the study of adsorption in HSE06 (starting from r2SCAN's structures) run on triclinic copper tungstate (010) (P-1) finished: adsorption energy of H2O by HSE06 = -0.69 eV, adsorption energy of NH3 by HSE06 = -0.95 eV, adsorption energy of H2O less that of NH3 by HSE06 = 0.26 eV